[r2SCAN + SOC] Ca3S2Te in P-3m1, #164: spin-splitting energy ΔE (VB) = 0.00 meV, valence-band linear Rashba/Dresselhaus spin-splitting coefficient = 0.00 eV Å, spin-orbit-induced spin splitting in the conduction band = 0.00 meV, spin-splitting parameter α of the conduction band = 0.00 eV Å
[r2SCAN+rVV10] Ba2Pd4AgBi3 in P-4m2: Bi 6s orbital occupancy per atom = 1.7, centre of gravity of the occupied Bi 6s states with respect to the Fermi energy = -11.18 eV, Bi 6p orbital occupancy per atom = 3.8, centre of gravity of the occupied Bi 6p states with respect to the Fermi energy = -2.82 eV
[r²SCAN] HfO(SO4) (hafnium oxysulfate) in Pnma, #62: average atomic basin volume of hafnium from Bader analysis = 10.3 Å³, average atomic basin volume of sulfur from Bader analysis = 3.4 Å³, average atomic basin volume of oxygen from Bader analysis = 17.0 Å³
[r2SCAN+rVV10] Fm-3m VN(100) on P4/nmm BiOI(001) (remark: this method failed a lab check: work of separation): work of interfacial separation = 0.514 J m-2
[r²SCAN] NbPd9Sb2 in P4/mmm: mean atomic volume = 16.0 Å³ per atom
[r2SCAN+rVV10 with HSE06 band edges] Ba6S2SeTe3 in C2/m, #12, Se monovacancy (remark: further charges may be stable): zero-phonon line for electron capture in charge state +2 = 1.30 eV, lattice relaxation energy for electron capture by the +2 charge state = 0.38 eV, mean phonon energy of the q → q − 1 electron-capture transition with q = +2 = 14 meV, Huang–Rhys factor (lower bound) for electron capture in the +2 charge state = 27.4, classical activation energy for non-radiative electron capture by a centre of charge +2 = 0.56 eV, emission peak energy for radiative electron capture in charge state +2 = 0.92 eV
[SG4] LaSbO4 (lanthanum orthoantimonate) in I4_1/a, #88: mean atomic volume = 14.1 Å³ per atom
[r2SCAN+rVV10 with HSE06 band edges] NaF(100) [Fm-3m] on top of Si(111) [Fd-3m], lattice match 3: band offset VBM(NaF) − VBM(Si) = -6.19 eV, band offset CBM(NaF) − CBM(Si) = 1.53 eV